| crystal | space group | method | remark | result |
|---|---|---|---|---|
| orthorhombic AgSr₂O₃ | Immm | r²SCAN+rVV10 | - | total magnetic moment per formula unit 0.00 μB |
| orthorhombic Fe₂Ba₂O₅ | Imma | r²SCAN+U | - | magnetic moment 0.00 μB per formula unit |
| monoclinic HfMgK₂Se₄ | P2/m | r²SCAN+rVV10 | - | magnetic moment per formula unit 0.00 μB |
| tetragonal CuUP₂ | I4/mmm | r²SCAN | - | total magnetic moment per formula unit 2.3 μB |
| trigonal MoVKF₆ | P312 | r²SCAN+U | - | total magnetic moment 0.00 μB/formula unit |
| rhombohedral AlCo | R-3m | PBE | another spin order may be lower | net magnetic moment 0.69 μB per formula unit |
| trigonal Ga₂Ni₃Mn | P-3m1 | LDA | other calculations of this phase find no net moment | net magnetic moment 3.86 μB/formula unit |
| hexagonal Y₃Ge₅ | P-62c | r²SCAN | - | total spin moment 0.00 μB/formula unit |
| rhombohedral WMn₃O₆ | R-3 | r²SCAN+U | - | magnetic moment 0.00 μB/formula unit |
| CaCu5-type Co₅Gd | - | r²SCAN | - | total spin moment per formula unit 0.74 μB |
| tetragonal AlHg₂CuTe₄ | I-4 | r²SCAN | - | total spin moment 0.00 μB per formula unit |
| HfB2O5 | P4/nbm | r²SCAN | - | total magnetic moment per formula unit 0.00 μB |